DFT results

compound & space group & method & result \\
\hline
Zn2Ga3AlIn2 & C2/m & r2SCAN meta-GGA & unit cell volume (16 atoms) 300.1 Å³ \\
Mg2Re2O7 & Fd-3m & PET-OMat-S (machine-learned potential) & unit cell volume 1038 Å³; number of formula units Z 8 \\
Fe5GeB2 & I4/mcm & r2SCAN meta-GGA & unit cell volume 328.3 Å³; number of formula units Z 4; volume per atom 10.26 Å³ \\
CaTaN2 & R-3m & r²SCAN+rVV10 & unit cell volume (hexagonal axes) 143.0 Å³; number of formula units Z 3 \\
AlHf₃O & Cmcm, No. 63 & DFT (PBEsol) & unit cell volume 324.2 Å³; number of formula units Z 4; volume per atom 16.21 Å³ \\
Ga₂InAs₃ & Imm2, No. 44 & SevenNet-0 (machine-learned potential) & unit cell volume (Z = 2) 307.7 Å³; volume per atom 25.64 Å³ \\
CaSiP₂ & I4̄2d, No. 122 & r2SCAN meta-GGA & unit cell volume 345.9 Å³; number of atoms in the cell 16; volume per atom 21.62 Å³ \\
Be₄Ni₂Mg & I4/mmm, No. 139 & r2SCAN meta-GGA & unit cell volume 141.3 Å³; number of formula units Z 2; volume per atom 10.09 Å³ \\
Th₃BaP₄ & Pm3̄m, No. 221 & DFT (PBEsol) & unit cell volume 207.7 Å³; number of atoms in the cell 8 \\
Zr₂ON₂ & Pnma, No. 62 & DFT (PBEsol) & unit cell volume 221.0 Å³; number of atoms in the cell 20 \\
Al₄Au₂Pd & R3̄m, No. 166 & DFT (PBEsol) & unit cell volume (hexagonal axes) 371.8 Å³; number of atoms in the cell 21 \\
RhZr₁₀Sb₅ & I422, No. 97 & r2SCAN meta-GGA & unit cell volume 695.4 Å³; number of atoms in the cell 32 \\